compound & symmetry & theory & result \\
\hline
monoclinic La₂Fe₂P₂N & C2/m & r2SCAN & volume of the unit cell (Z = 2) 232.2 Å³ \\
monoclinic Ca₂GaSnN (calcium gallium tin nitride) & P2₁/m & r2SCAN & cell volume V (10 atoms) 223.7 Å³ \\
orthorhombic PbCuO₂ (lead copper oxide) & Cmmm & SevenNet-l3i5 (machine-learned potential) & volume of the conventional unit cell (Z = 4) 229.5 Å³ \\
monoclinic Mg₂CdZnS₄ (magnesium cadmium zinc sulfide) & Pm & PET-MAD-S 1.6 (machine-learned potential) & volume of the conventional unit cell 180.0 Å³; number of formula units Z 1 \\
cubic AgSb₃ (silver antimonide) & Pm-3m & PET-OMat-S (machine-learned potential) & volume of the unit cell 102.5 Å³; number of atoms in the cell 4; volume per atom 25.63 Å³ \\
rhombohedral WPtS₄ (tungsten platinum sulfide) & R3m & PBE+D3(BJ) & volume of the unit cell (hexagonal axes) 323.5 Å³; number of formula units Z 3 \\
monoclinic Ti₄B₃C & Cm & r2SCAN & unit cell volume 163.0 Å³; number of formula units Z 2; volume per atom 10.19 Å³ \\
hexagonal Zr₅CuSn₃ intermetallic & P6₃/mcm & r2SCAN & volume of the unit cell 380.3 Å³; number of atoms in the cell 18 \\
tetragonal Sr₅Ir₄As₄Br₂F₄ & I4/mmm & r2SCAN+rVV10 & cell volume 740.2 Å³; number of formula units Z 2; volume per atom 19.48 Å³ \\
orthorhombic InSn intermetallic & Cmme & rev-vdW-DF2 & unit cell volume (8 atoms) 228.3 Å³ \\
monoclinic RbTl₂VO₄ (rubidium thallium vanadium oxide) & P2₁/m & r2SCAN+rVV10 & volume of the conventional unit cell 309.4 Å³; number of atoms in the cell 16; volume per atom 19.34 Å³ \\
Ni3(AsO4)2 & P-1 & r2SCAN+U & cell volume (Z = 1) 139.9 Å³ \\
monoclinic Ta₂Nb₄CN₂ & C2 & r2SCAN & volume of the unit cell (Z = 2) 244.0 Å³ \\
FeGeTe3 & Cc & r2SCAN+rVV10 & unit cell volume (Z = 4) 607.0 Å³ \\
tetragonal MnCo intermetallic & P4/mmm & PBE & cell volume (2 atoms) 22.04 Å³ \\
orthorhombic MgMoO₄ (magnesium molybdenum oxide) & Cmcm & PBEsol & unit-cell volume 314.0 Å³; number of atoms in the cell 24 \\
Ta3MoO6 & R3 & PBEsol & volume of the conventional unit cell (hexagonal axes, 30 atoms) 334.2 Å³ \\
tetragonal NbTiSb (niobium titanium antimonide) & P4/nmm & LDA & unit cell volume 109.1 Å³; number of atoms in the cell 6 \\
monoclinic In₂GaAl₃Sb₅As & Cm & PET-OMat-S (machine-learned potential) & unit cell volume 743.8 Å³; number of formula units Z 2 \\
Re3Rh & P63/mmc & r2SCAN & volume of the conventional unit cell (Z = 2) 115.0 Å³ \\
triclinic C₁₀H₁₃NO₅Rh & P-1 & r2SCAN+rVV10 & conventional cell volume (60 atoms) 527.4 Å³; volume per atom 8.790 Å³ \\
orthorhombic In₃NAs₂ & Imm2 & PBE+D3 & conventional cell volume (Z = 2) 288.3 Å³; volume per atom 24.03 Å³ \\
cubic Sr₃PBr₃ & Pm-3m & PBEsol & conventional cell volume (Z = 1) 230.1 Å³ \\
orthorhombic ZnBeP₂ON₄ & Cmc2₁ & r2SCAN & unit-cell volume 346.7 Å³; number of formula units Z 4 \\
tetragonal BaMg₂In₂ intermetallic & I4/mmm & r2SCAN+rVV10 & cell volume (10 atoms) 294.6 Å³ \\
triclinic PbHgP₂Se₆ & P-1 & r2SCAN & unit cell volume (Z = 2) 553.6 Å³ \\
rhombohedral Mn₃Ir₄Ge (manganese iridium germanide) & R-3m & r2SCAN & unit cell volume (hexagonal axes, 24 atoms) 338.4 Å³ \\
TaSe2 & R-3m & r2SCAN+D3(BJ) & unit cell volume (hexagonal axes, Z = 3) 201.7 Å³; volume per atom 22.41 Å³ \\
hexagonal ScTiPbN (scandium titanium lead nitride) & P-6m2 & r2SCAN+SOC & unit-cell volume 258.1 Å³; number of atoms in the cell 16 \\
cubic AlTe (aluminum telluride) & Fm-3m & LDA & volume of the unit cell 189.7 Å³; number of atoms in the cell 8 \\
hexagonal Hf₃Al₃C₅ (hafnium aluminum carbide) & P6₃/mmc & r2SCAN & volume of the conventional unit cell 261.2 Å³; number of formula units Z 2 \\
Ga5AlAs6 & Cm & r2SCAN & conventional cell volume 546.6 Å³; number of atoms in the cell 24 \\